First-principles data

r²SCAN run on TaNbCu2Al2 (Amm2) finished: energy above hull = 37 meV/atom, cohesive energy = 5.21 eV/atom, states at Fermi level = 0.45 per eV per atom, unenhanced Sommerfeld coefficient = 6.42 mJ/(mol K²), density = 8.72 g/cm³, formation energy with spin-orbit coupling = -0.312 eV/atom
r²SCAN run on Al5CoFe4 (P4/mmm, tetragonal) finished: energy above hull = 15 meV/atom, cohesive energy = 4.42 eV/atom, states at Fermi level = 0.22 per eV per atom, unenhanced Sommerfeld coefficient = 5.2 mJ/(mol K²), density = 5.63 g/cm³